Formula  Space group  Functional  Result
fluorite-type PtGa2  Fm-3m  GGA-PBEsol  conventional cell volume 208.6 Å³; number of atoms in the cell 12
tetragonal K₂ZnV₂O₇  P4₂/mnm  r2SCAN+rVV10  conventional cell volume (Z = 4) 772.8 Å³
CeRh3  Pm-3m  HSE06+D3  conventional cell volume 61.48 Å³; number of atoms in the cell 4; volume per atom 15.37 Å³
B2 CuSc  -  LDA  conventional cell volume 31.35 Å³; number of formula units Z 1
fluorite-type MgF₂  -  r2SCAN+rVV10  conventional cell volume 116.9 Å³; number of atoms in the cell 12
cubic Tl₃TaS₄  I4̄3m  HSE06+D3  conventional cell volume (Z = 2) 434.4 Å³
tetragonal HfCoGe₂  P4/nmm  mBEEF  conventional cell volume (Z = 2) 121.1 Å³; volume per atom 15.14 Å³
Sr3Pd2As3  Cmcm  r2SCAN+rVV10  conventional cell volume (32 atoms) 776.3 Å³
orthorhombic PbZn₂O₃  Immm  SevenNet-l3i5 (machine-learned potential)  conventional cell volume 158.3 Å³; number of formula units Z 2
Nb8Cr  I4/mmm  GGA-PBEsol  conventional cell volume (18 atoms) 302.3 Å³
cubic TiPdPb  F4̄3m  HSE  conventional cell volume (Z = 4) 243.2 Å³
trigonal W₂S₂SeTe  P3m1  r2SCAN+D3(BJ)  conventional cell volume 121.1 Å³; number of formula units Z 1